{"formula": "trigonal BiMnO6Sb", "sg": "P312", "xc": "HISS", "mean atomic volume [A^3/atom]": 12.5}